First-principles data

crystal & space group & theory & remark & result \\
\hline
trigonal Ca1 O8 Pd1 V2 & P$\bar{3}$, trigonal & PET-MAD-S 1.6 (machine-learned potential) & - & conventional cell volume 159.1 Å³; number of formula units Z 1; volume per atom 13.25 Å³ \\
monoclinic Ca2 Ga3 Si1 & Cm, monoclinic & LDA & - & conventional cell volume (Z = 2) 233.9 Å³ \\
orthorhombic Ir2 Ni1 Sr2 & Immm, orthorhombic & r²SCAN & - & conventional cell volume (Z = 2) 218.3 Å³ \\
tetragonal Bi1 Cd1 I1 O2 & P4/mmm, tetragonal & r2SCAN+rVV10 & - & conventional cell volume (Z = 2) 203.6 Å³ \\
hexagonal In1 Pd3 & P6$_{3}$/mmc, hexagonal & r2SCAN+SOC & - & conventional cell volume (8 atoms) 128.0 Å³ \\
monoclinic Ge4 S1 Se5 & C2/m, monoclinic & MACE-MPA-0 (machine-learned potential) & doubtful: it relaxed to a cell whose proportions differ from the given one's by over 8% & conventional cell volume 476.0 Å³; number of atoms in the cell 20 \\
orthorhombic Cu1 O1 Sc1 Se1 & Pmm2, orthorhombic & optB88-vdW & - & conventional cell volume (4 atoms) 64.85 Å³ \\
ScGaNb2O8 & P-1 & MACE-MPA-0 (machine-learned potential) & - & conventional cell volume (24 atoms) 278.5 Å³; volume per atom 11.60 Å³ \\
triclinic C$_{8}$H$_{6}$CrSe$_{4}$ & P$\bar{1}$, triclinic & LDA & - & conventional cell volume (Z = 2) 541.2 Å³ \\
tetragonal Ge2 Hf1 Si1 & P$\bar{4}$m2, tetragonal & PET-OMat-S (machine-learned potential) & - & conventional cell volume (Z = 1) 100.1 Å³ \\
hexagonal B2 F12 Hg3 & P6$_{3}$, hexagonal & HSE06+D3 & - & conventional cell volume 464.4 Å³; number of atoms in the cell 34 \\
trigonal Cd1 Hg1 S1 Se1 & P3m1, trigonal & HSEsol & - & conventional cell volume 106.1 Å³; number of formula units Z 1; volume per atom 26.53 Å³ \\
cubic Gd1 Pd2 Sn1 & Fm$\bar{3}$m, cubic & PBE & - & conventional cell volume (Z = 4) 320.8 Å³ \\
tetragonal Sr3 Zn1 & P4/mmm, tetragonal & PBEsol & - & conventional cell volume (Z = 1) 157.5 Å³ \\
monoclinic Co1 Nb2 Ru8 Ta1 & Cm, monoclinic & r²SCAN & - & conventional cell volume (24 atoms) 342.6 Å³ \\
LaNbO4 & P-4m2 & SevenNet-0 (machine-learned potential) & - & conventional cell volume 75.50 Å³; number of formula units Z 1 \\